formula  symmetry  case  method  remark  result  measured
orthorhombic NaTa$_{3}$O$_{8}$  Ibam, #72  -  r2SCAN  -  energy above hull 8 meV/atom; cohesive energy 6.99 eV/atom; density 8.70 g/cm³; formation energy with spin-orbit coupling -3.011 eV/atom  -
orthorhombic YSc$_{5}$Mg$_{6}$  Immm, #71  -  r2SCAN  -  elastic constant (C44) 56.9 GPa; elastic constant (C55) 13.7 GPa; elastic constant (C66) 56.9 GPa  -
orthorhombic CsSmMnSe$_{3}$  Cmcm, #63  -  r2SCAN+rVV10  -  shear modulus 17 GPa; Young's modulus 43 GPa  -
InGaZnO4  P2/m  Li on Zn's site next to Si on Ga's site, an ordered alloy  PBE0  -  binding energy (positive if they attract) (Li_Zn(0) + Si_Ga(+1) → Li_Zn–Si_Ga(+1)) 0.25 eV; binding energy (positive if they attract) (Li_Zn(-1) + Si_Ga(+1) → Li_Zn–Si_Ga(0)) 0.45 eV  -
tetragonal Zr$_{5}$GeSb$_{2}$  I4/mcm, #140  -  r2SCAN  -  reflectance (450 nm) 43 %; reflectance (550 nm) 44 %; reflectance (633 nm) 51 %; reflectance (650 nm) 51 %  -
monoclinic SnGeSe$_{3}$  P2$_{1}$/c, #14  -  r2SCAN+rVV10  -  electron effective mass 0.60 m_e  -
orthorhombic W$_{2}$O$_{5}$  Pba2, #32  temperature: 300  Boltzmann equation in r2SCAN+U  -  mean width of the phonons, as a share of their frequency, in r2SCAN+U at 300 K 1.5 %; share of the lattice thermal conductivity that is tunnelling between modes at 300 K by the Boltzmann equation in r2SCAN+U 2.71 %  -
orthorhombic Ba(OH)$_{2}$·H$_{2}$O (110)  Pmc2$_{1}$, #26  terminated by H (out of OH), with O (out of OH), OH and BaH beneath  r2SCAN+rVV10  -  theoretical gap at face 4.31 eV  -
tetragonal Ag$_{8}$Zn$_{4}$Bi  I4/mmm, #139  -  r2SCAN  metallic, and in good metals electrons carry most of the heat  bulk over shear modulus 3.49; longitudinal sound speed 3.67 km/s; transverse sound speed 1.67 km/s; mean sound speed 1.88 km/s; Debye temperature 216 K; minimum lattice thermal conductivity 0.58 W/(m K)  -
zinc-blende ZnS  F-43m  -  r2SCAN+rVV10, Reuss's bound at 300 K  -  Reuss bulk modulus at 300 K by r2SCAN 79.0 GPa  bulk modulus = 77.1 GPa (sphalerite, 298 K, adiabatic)
zircon-type ScVO4  I41/amd  holes  r2SCAN+SOC  -  Seebeck coefficient at 300 K (doping 1e+18 per cm³) 676 μV/K; Seebeck coefficient at 300 K (doping 1e+19 per cm³) 478 μV/K; Seebeck coefficient at 300 K (doping 1e+20 per cm³) 282 μV/K; Seebeck coefficient at 300 K (doping 1e+21 per cm³) 111 μV/K  -
orthorhombic Ca$_{5}$Te$_{3}$O$_{14}$  Cmce, #64  -  r2SCAN  -  formation energy -2.27 eV/atom  -